Simulation summary

orthorhombic RbSeO3F in Pnma by r2SCAN -> electron effective mass along the b axis 0.73 m_0, electron m* (∥ a) 0.74 m_0, electron mass parallel to the c-axis 0.74 m_0